Simulation summary

Calculations on Ge1 Mn3 Ta2 (space group P6_3/mmc) with r²SCAN yield a magnetic moment of 0.00 μB per atom. Calculations on Mn1 Rb2 Sc2 Te6 (space group C2/m) with r2SCAN+rVV10 yield a magnetic moment of 0.28 μB per atom.